Calculated properties

With HSE06, we obtain for V_{Ga} in spinel zinc gallate [Fd-3m, No. 227] a transition level ε(2-/3-) measured from the VBM of 2.13 eV and a transition level ε(2-/3-) measured down from the CBM of 2.27 eV.

With r²SCAN with HSE06 band edges, we obtain for Be_{i} in chalcopyrite beryllium silicon nitride (remark: further charges may be stable) a transition level ε(2+/1+) measured from the VBM of 4.75 eV and a transition level ε(2+/1+) measured down from the CBM of 0.11 eV.

With HSE06, we obtain for P_{Si} in non-crystalline O-Hf-Si (16.7 at.% Hf and 16.7 at.% Si, balance O) (mean over sites) (remark: this method failed its lab check; a learned potential made the glass) a transition level ε(1+/0) measured from the VBM of 5.19 eV, a transition level ε(1+/0) measured down from the CBM of 0.75 eV, a transition level ε(0/1-) measured from the VBM of 3.29 eV, a transition level ε(0/1-) measured down from the CBM of 2.65 eV, a transition level ε(1+/1-) measured from the VBM of 4.24 eV and a transition level ε(1+/1-) measured down from the CBM of 1.70 eV.

Calculations on Mo_{V} in scheelite-type lutetium orthovanadate with HSE06 (remark: further charges may be stable) yield a transition level ε(1+/0) measured from the VBM of 3.34 eV and a transition level ε(1+/0) measured down from the CBM of 0.83 eV.

With HSE06, we obtain for H on O's site in amorphous Zr2Al2O7 (mean over sites) (remark: this method failed its lab check; a learned potential made the glass; the carrier often lies away from the defect) a transition level ε(1+/0) measured from the VBM of 4.47 eV, a transition level ε(1+/0) measured down from the CBM of 0.80 eV, a transition level ε(0/1-) measured from the VBM of 4.57 eV, a transition level ε(0/1-) measured down from the CBM of 0.71 eV, a transition level ε(1+/1-) measured from the VBM of 4.52 eV and a transition level ε(1+/1-) measured down from the CBM of 0.75 eV.

With HSE06, we obtain for Ti_{Al} in Al2Si2O7 [C2/c, No. 15] a transition level ε(1+/0) measured from the VBM of 3.24 eV, a transition level ε(1+/0) measured down from the CBM of 3.95 eV, a transition level ε(0/2-) measured from the VBM of 6.28 eV and a transition level ε(0/2-) measured down from the CBM of 0.90 eV.

Calculations on N_{S} in DyPS4 [I4_1/acd, No. 142] (site 32g at 0.07 0.0 0.84) with HSE06 (remark: 4f levels left out) yield a transition level ε(3+/1+) measured from the VBM of 0.42 eV, a transition level ε(3+/1+) measured down from the CBM of 2.79 eV, a transition level ε(1+/1-) measured from the VBM of 0.73 eV and a transition level ε(1+/1-) measured down from the CBM of 2.48 eV.

With r²SCAN+rVV10 with HSE06 band edges, we obtain for S_{In} in InSbS3 [Pnma, No. 62] a transition level ε(1+/0) measured from the VBM of 1.40 eV, a transition level ε(1+/0) measured down from the CBM of 0.74 eV, a transition level ε(0/1-) measured from the VBM of 1.42 eV and a transition level ε(0/1-) measured down from the CBM of 0.72 eV.

Calculations on Vac_{O} in ε-silver vanadium oxide (site 4i at 0.18 0 0.02) with HSE06 (remark: further charges may be stable) yield a transition level ε(2+/1+) measured from the VBM of 0.82 eV and a transition level ε(2+/1+) measured down from the CBM of 1.08 eV.

Calculations on interstitial Ga in BaGa2Se4 [Cccm] with HSE06 (remark: further charges may be stable) yield a transition level ε(1+/0) measured from the VBM of 2.75 eV and a transition level ε(1+/0) measured down from the CBM of 0.06 eV.

Calculations on H_{i} in ordered Sb2Se1.5S1.5 [Pmc2_1, No. 26] with DD-RSH-CAM yield a transition level ε(1+/1-) measured from the VBM of 1.15 eV and a transition level ε(1+/1-) measured down from the CBM of 0.29 eV.

Calculations on O_{i} in fergusonite lanthanum niobate [C2/c, No. 15] with r²SCAN with HSE06 band edges (remark: further charges may be stable) yield a transition level ε(2+/0) measured from the VBM of 1.07 eV, a transition level ε(2+/0) measured down from the CBM of 4.29 eV, a transition level ε(0/2-) measured from the VBM of 2.41 eV and a transition level ε(0/2-) measured down from the CBM of 2.96 eV.